Calculated properties

| Compound | Space group | Case | Method | Remark | Result |
|---|---|---|---|---|---|
| Sc3CuGa2 | P-3m1 | - | DFT (r2SCAN) | - | bulk modulus 89 GPa |
| B6Ba2O12Pb | R-3 | - | DFT (r2SCAN) | - | nearest neighbours (B–O) 1.32 Å; nearest neighbours (Pb–O) 2.55 Å; nearest neighbours (Ba–O) 2.78 Å |
| strontium iron oxide (Sr3Fe2O5) | Immm | u: 10.1, double counting: following, kelvin: 600 | PBEsol+DMFT at 600 K with U = 10.1 eV | - | magnetic ions' share of the states at the poorer edge of the gap by DMFT, taken as 0 if there is no gap or a wide band sets it 64 % |
| MgSeO3·2H2O | P21/c | at 300 K | DFT (r2SCAN) | - | median speed (heat carriers) 2.8 km/s |
| CoPS | Pmn21 | - | DFT (PBEsol) | - | median energy of the optical transitions 2.997 eV; energy relative to the Pca21 structure 15.23 meV/atom |
| Cs3B6H12Se4Br | P63mc | (11-20) surface, ending in Cs over 2 H and B2H2Se | DFT (r2SCAN) | - | calculated gap at face 3.89 eV |
| C15H6F4INO | P21 | - | r2SCAN + SOC | - | valence spin splitting 12 meV; valence spin splitting coefficient α 0.09 eV Å; conduction spin splitting 6 meV; conduction spin splitting coefficient α 0.05 eV Å |
| SrNb4O11 | P6322 | - | DFT (r2SCAN) | signs depend on the cell's orientation | electrons' part of the Pockels coefficient (r41) 0.00 pm/V |
| indium tin phosphide (In2SnP) | P63/mmc | - | hybrid DFT (HSE06) | - | bulk modulus 54 GPa |
| intermetallic Sc4AuIn3 | P4/mmm | - | DFT (r2SCAN) | - | electrons per atom (filled shells, In 5p) 2.5; band centre from the Fermi level (filled shells, In 5p) -2.55 eV |
| barium gold antimonide (BaAuSb) | P63/mmc | - | DFT (PBEsol) | - | density 8.41 g/cm³; energy above competing phases -112 meV/atom; states at Fermi level 0.07 per eV per atom |
| La2YScTe4 | P2/m | - | r2SCAN+rVV10 | - | mean Bader basin volume (La) 24.9 Å³; mean Bader basin volume (Y) 16.9 Å³; mean Bader basin volume (Sc) 13.1 Å³; mean Bader basin volume (Te) 40.6 Å³ |